mBEEF run on AlPd8 (I4/mmm) finished: unit-cell volume = 260.6 Å³, number of atoms in the cell = 18
r2SCAN meta-GGA run on Mn2CoPt2Fe3 (Amm2) finished: unit-cell volume = 213.3 Å³, number of atoms in the cell = 16, volume per atom = 13.33 Å³
MACE-MPA-0+D3(BJ) (machine-learned potential) run on Cd2Zn6SeSTe6 (Cm) finished: unit-cell volume = 901.0 Å³, number of atoms in the cell = 32
DFT (PBEsol) run on Ti3B4 (Immm) finished: unit-cell volume = 133.1 Å³, number of formula units Z = 2, volume per atom = 9.510 Å³
r2SCAN meta-GGA run on TiW5N6 (P-6m2) finished: unit-cell volume (12 atoms) = 121.0 Å³
r2SCAN meta-GGA run on PbLi2GeSe3S (Cm) finished: unit-cell volume (16 atoms) = 377.7 Å³, volume per atom = 23.61 Å³
optB88-vdW run on AlGaNSb (Pmn21) (remark: doubtful: the cell's symmetry or starting geometry may have kept it from a lower structure) finished: unit-cell volume (Z = 2) = 155.5 Å³
r2SCAN+D3 run on antifluorite rubidium sulphide (Fm-3m) finished: unit-cell volume (12 atoms) = 457.9 Å³
DFT (PBEsol) run on CdZn5B2P2O14 (P1) finished: unit-cell volume = 270.6 Å³, number of formula units Z = 1
r2SCAN meta-GGA run on Ga5Mg (Cm) finished: unit-cell volume = 217.8 Å³, number of atoms in the cell = 12
DFT (PBEsol) run on NbAg2Au2 (Cm) finished: unit-cell volume = 168.4 Å³, number of formula units Z = 2
r2SCAN meta-GGA run on Cu3Mg2S4Te (R3m) finished: unit-cell volume (hexagonal axes, 30 atoms) = 627.9 Å³
r2SCAN meta-GGA run on CoPdSi (P4/nmm) finished: unit-cell volume (Z = 2) = 75.17 Å³
PET-OMat-S (machine-learned potential) run on wurtzite boron monophosphide (P63mc) finished: unit-cell volume = 47.08 Å³, number of atoms in the cell = 4
optB88-vdW run on TaNbAsBi (Pc) finished: unit-cell volume = 167.9 Å³, number of formula units Z = 2
r2SCAN meta-GGA run on Hf8Ti2FeSb5 (I422) finished: unit-cell volume (Z = 2) = 646.7 Å³
rVV10 run on CH7In3O (P-1) finished: unit-cell volume (Z = 2) = 386.1 Å³, volume per atom = 16.09 Å³
r2SCAN+U run on Ca2Mo3O8 (P-1) finished: unit-cell volume = 174.6 Å³, number of formula units Z = 1
r2SCAN meta-GGA run on ZnAgGe (F-43m) finished: unit-cell volume (12 atoms) = 225.4 Å³, volume per atom = 18.78 Å³
DFT (PBEsol) run on NbTaK2O6 (Fm-3m) finished: unit-cell volume = 507.5 Å³, number of formula units Z = 4, volume per atom = 12.69 Å³
r2SCAN meta-GGA run on ZnHgS2 (I-42d) finished: unit-cell volume = 360.0 Å³, number of formula units Z = 4
DFT (PBEsol) run on In2PAs (P-4m2) finished: unit-cell volume = 106.7 Å³, number of atoms in the cell = 4
MACE-MPA-0 (machine-learned potential) run on ScB5N6 (P3m1) finished: unit-cell volume (12 atoms) = 85.76 Å³
r2SCAN meta-GGA run on Mg2Pt (P6222) finished: unit-cell volume (Z = 6) = 336.3 Å³, volume per atom = 18.69 Å³